First-principles data

AsPTe₃ in P2/m was studied in HSE06+D3(BJ), where its unit cell volume (10 atoms) equals 248.6 Å³ and its volume per atom equals 24.86 Å³.
Sr2CoPt3Si4 in P-4m2 was studied in PET-OMat-S (machine-learned potential), where its unit cell volume equals 181.1 Å³ and its number of atoms in the cell equals 10.